Computed values

When Nb12Pd3In (No. 47) is calculated with r2SCAN, the energy above hull (E_hull) is 50 meV atom⁻¹, the cohesive energy (E_coh) is 5.87 eV/atom, the N(E_F) is 1.24 per eV per atom, the band value of the electronic specific heat coefficient is 46.9 mJ/(mol K²) and the ρ is 9.11 g/cc.

We ran PBEsol+DMFT on Ag2Co5 (No. 139) and found that its linear specific heat coefficient γ is 150.08 mJ/(mol K²).

When CoGa2 (No. 139) is calculated with r2SCAN, the energy above hull (E_hull) is 67 meV atom⁻¹, the cohesive energy (E_coh) is 3.61 eV/atom, the N(E_F) is 0.39 per eV per atom, the band value of the electronic specific heat coefficient is 2.76 mJ/(mol K²) and the ρ is 7.44 g/cc.

We ran r2SCAN on Sn7GeO16 (Immm) and found that its Cv (T = 50 K) is 48 J/(mol K), its Cv (T = 100 K) is 163 J/(mol K), its Cv (T = 200 K) is 338 J/(mol K), its Cv (T = 298 K) is 439 J/(mol K), its Cv (T = 600 K) is 547 J/(mol K) and its Cv (T = 1000 K) is 578 J/(mol K).

When LaRhAl4Ge2 (No. 123) is calculated with r2SCAN, the energy above hull (E_hull) is 0.0 meV atom⁻¹, the cohesive energy (E_coh) is 4.63 eV/atom, the N(E_F) is 0.28 per eV per atom, the band value of the electronic specific heat coefficient is 5.20 mJ/(mol K²) and the ρ is 5.49 g/cc.

We ran r2SCAN on LaYSc3 (No. 12) and found that its energy above hull (E_hull) is 103 meV atom⁻¹, its cohesive energy (E_coh) is 3.92 eV/atom, its N(E_F) is 1.45 per eV per atom, its band value of the electronic specific heat coefficient is 17.10 mJ/(mol K²) and its ρ is 4.17 g/cc.

When Co13Pd2 (No. 2) is calculated with r²SCAN, harmonic, the upper-to-lower edge frequency ratio of the lowest phonon band gap (r2SCAN, 1 if no gap) is 1, the r2SCAN ZPE is 35.4 meV atom⁻¹ and the r2SCAN phonon entropy S_ph(298 K) is 444 J/(mol K).

We ran PBEsol+DMFT on KBaV2O6 (Fm-3m) (on the lattice of KBaTa2O6) and found that its linear specific heat coefficient γ is 12.22 mJ/(mol K²).

We ran r2SCAN on Ba2Zn5In (Cmcm) and found that its energy above hull (E_hull) is 112 meV atom⁻¹, its cohesive energy (E_coh) is 1.96 eV/atom, its N(E_F) is 0.77 per eV per atom, its band value of the electronic specific heat coefficient is 14.56 mJ/(mol K²) and its ρ is 5.84 g/cc.

We ran r2SCAN on rock salt cerium nitride (CeN) and found that its phonon entropy S_ph(50 K) is 3.8 J/(mol K), its phonon entropy S_ph(100 K) is 15.4 J/(mol K), its phonon entropy S_ph(200 K) is 38.6 J/(mol K), its phonon entropy S_ph(298 K) is 56.0 J/(mol K), its phonon entropy S_ph(600 K) is 89.0 J/(mol K) and its phonon entropy S_ph(1000 K) is 114.0 J/(mol K). Measurements on it find a standard entropy of 44.4 J/(mol K) (298 K).

We ran r2SCAN on a-Ti3Si2 (remark: a learned potential made the glass) and found that its vibrational entropy at 300 K is 2.90 k_B per atom and its ZPVE is 47.2 meV atom⁻¹.

When Co8Li3ZnGe4 (No. 139) is calculated with PBEsol+DMFT, the linear specific heat coefficient γ is 21.18 mJ/(mol K²).